DFT results

tetragonal Ca3AsBr2Cl [#123]
functional: r2SCAN+rVV10
CBM effective mass: 0.47 m_e

tetragonal Cs2CrIF6 [#139]
functional: r2SCAN+U
CBM effective mass: 0.81 m_e